First-principles data

Sc₅Zn₂Sb (I4/mcm)
functional: r²SCAN
interband contribution to ε2 at 3 eV: 8.0
interband contribution to ε2 at 5 eV: 7.4

MgNi₃In₂ (Cmmm)
functional: r²SCAN
interband contribution to ε2 at 0.5 eV: 43
interband contribution to ε2 at 0.75 eV: 21
interband contribution to ε2 at 1 eV: 11
interband contribution to ε2 at 1.25 eV: 10
interband contribution to ε2 at 1.5 eV: 10
interband contribution to ε2 at 2 eV: 8.8

CaPd₃Ga₅ (Cmcm)
functional: r²SCAN
interband contribution to ε2 at 0.5 eV: 71
interband contribution to ε2 at 0.75 eV: 58
interband contribution to ε2 at 1 eV: 46
interband contribution to ε2 at 1.25 eV: 35
interband contribution to ε2 at 1.5 eV: 25
interband contribution to ε2 at 2 eV: 15

CaZrIr2Al (I-4m2)
functional: r²SCAN
interband contribution to ε2 at 3 eV: 12
interband contribution to ε2 at 5 eV: 8.9

Hf₂FeRh (P4/mmm)
functional: r²SCAN
interband contribution to ε2 at 3 eV: 16
interband contribution to ε2 at 5 eV: 12

Y₂Ir (Pnma)
functional: r²SCAN
interband contribution to ε2 at 3 eV: 13
interband contribution to ε2 at 5 eV: 9.3

BaFeSi₃ (I4mm)
functional: r²SCAN
interband contribution to ε2 at 0.5 eV: 78
interband contribution to ε2 at 0.75 eV: 47
interband contribution to ε2 at 1 eV: 32
interband contribution to ε2 at 1.25 eV: 19
interband contribution to ε2 at 1.5 eV: 17
interband contribution to ε2 at 2 eV: 14

Y₆Pd₂Ag (Immm)
functional: r²SCAN
interband contribution to ε2 at 0.5 eV: 57
interband contribution to ε2 at 0.75 eV: 48
interband contribution to ε2 at 1 eV: 41
interband contribution to ε2 at 1.25 eV: 32
interband contribution to ε2 at 1.5 eV: 24
interband contribution to ε2 at 2 eV: 18

CoIrCuGe (F4̄3m)
functional: r²SCAN
interband contribution to ε2 at 3 eV: 9.9
interband contribution to ε2 at 5 eV: 9.3

Sr2Pd4InSi3 (P-4m2)
functional: r²SCAN
interband contribution to ε2 at 0.5 eV: 77
interband contribution to ε2 at 0.75 eV: 49
interband contribution to ε2 at 1 eV: 36
interband contribution to ε2 at 1.25 eV: 23
interband contribution to ε2 at 1.5 eV: 18
interband contribution to ε2 at 2 eV: 13

YAgGa2Al (I-4m2)
functional: r²SCAN
interband contribution to ε2 at 0.5 eV: 17
interband contribution to ε2 at 0.75 eV: 42
interband contribution to ε2 at 1 eV: 34
interband contribution to ε2 at 1.25 eV: 25
interband contribution to ε2 at 1.5 eV: 25
interband contribution to ε2 at 2 eV: 21

AgSbTeSe (Cm)
functional: r2SCAN+rVV10
interband contribution to ε2 at 3 eV: 8.0
interband contribution to ε2 at 5 eV: 7.8

Ca₃PdSn₅ (P6̄2m)
functional: r²SCAN
interband contribution to ε2 at 3 eV: 10
interband contribution to ε2 at 5 eV: 5.9

AuGaTe₄ (C2/m)
functional: r2SCAN+rVV10
interband contribution to ε2 at 3 eV: 9.4
interband contribution to ε2 at 5 eV: 6.9

RhInSn (I4/mmm)
functional: r²SCAN
interband contribution to ε2 at 0.5 eV: 40
interband contribution to ε2 at 0.75 eV: 15
interband contribution to ε2 at 1 eV: 19
interband contribution to ε2 at 1.25 eV: 21
interband contribution to ε2 at 1.5 eV: 17
interband contribution to ε2 at 2 eV: 13

SrAg₅Zn₇ (Imm2)
functional: r²SCAN
interband contribution to ε2 at 0.5 eV: 123
interband contribution to ε2 at 0.75 eV: 65
interband contribution to ε2 at 1 eV: 36
interband contribution to ε2 at 1.25 eV: 22
interband contribution to ε2 at 1.5 eV: 14
interband contribution to ε2 at 2 eV: 8.7